Crystal & Space group & Case & Theory & Result \\
\hline
Ba$_4$N$_2$Se & #63 & - & r2SCAN & theoretical density 5.43 g cm⁻³; E$_{coh}$ 3.94 eV per atom \\
HfLi$_2$Rb$_2$Se$_4$ & #21 & temperature: 300 & r2SCAN & r2SCAN BTE 4ph share of heat-carrying phonon scattering at T = 300 K 27 %; phonon mean free path at 50% cumulative lattice thermal conductivity at 300 K (BTE, r2SCAN) 7.1 nm \\
Tl$_3$Pd$_2$IrY$_3$ & #189 & - & r2SCAN & theoretical density 10.71 g cm⁻³; E$_{coh}$ 4.41 eV per atom; Fermi-level density of states 0.79 per eV per atom \\
Mo$_3$Ti$_2$Si$_3$ & #42 & - & r2SCAN+rVV10 & formation energy from the elements -0.64 eV per atom \\
CdMg$_2$ & #63 & - & PET-OMAD-S (machine-learned potential) & transverse sound velocity v$_t$ of the polycrystalline aggregate 2.015 km/s; elastic Debye temperature θ$_D$ 244.0 K \\
NiHfH$_3$ & #63 & - & r2SCAN & theoretical density 10.45 g cm⁻³; E$_{compound}$ − E$_{competing}$ phases -88 meV/atom; E$_{coh}$ 4.04 eV per atom; Fermi-level density of states 0.22 per eV per atom \\
NaBe2As2 & I4/mmm & wavelength: 633, thickness: 10 & PBEsol & minimum plasma energy over polarizations 0.54 eV; principal plasma energy ratio ħω_p,mid/ħω_p,max 1; energy width ΔE of the transparent range above the lowest plasmon resonance 1.01 eV; spectral reflectance at 633 nm 67 %; −Re(ε)/Im(ε) at a wavelength of 633 nm 0.00; perceptual lightness L* 73 \\
BeZnS2 & P-4m2 & - & RPBE & m$_h$* (harmonic average over directions) 0.466 mₑ \\